Y4O3S3 in Pm; PBEsol0; calculated bandgap energy 3.90 eV
Sr2TiVO6 in Fm-3m, double counting: following, kelvin: 600; PBEsol+DMFT at 600 K; share of the density of states projected onto magnetic ions at the poorer gap edge in dynamical mean-field theory (0 if there is no gap or a wide band sets it) 76 %